First-principles data

Calculations on LiCrB2O5(OH) (P-1, #2) (window: 2000 4000) with r²SCAN+U yield a strongest IR peak position (2000–4000 cm⁻¹) of 3204 cm^-1, an integrated intensity of the strongest infrared band in the 2000–4000 cm⁻¹ region of 1419 km/mol per formula unit, a ΣI_IR/V (2000–4000 cm⁻¹) of 17.10 km/mol per Å³, a fraction of the full-spectrum IR intensity in the strongest line between 2000 and 4000 cm⁻¹ of 10 % and a maximum zone-center phonon frequency without the nonanalytic correction of 3204 cm^-1.